First-principles data

1. niobium dioxide (NbO$_2$) (space group C2, No. 5), at 600 K: r2SCAN meta-GGA (remark: metallic, and in good metals electrons carry most of the heat; the lattice part leaves out scattering by electrons, so may be too high) lattice thermal conductivity within one 100 nm grain (a) 2.4 W/(m K), lattice thermal conductivity within one 100 nm grain (b) 2.7 W/(m K), lattice thermal conductivity within one 100 nm grain (c) 2.0 W/(m K)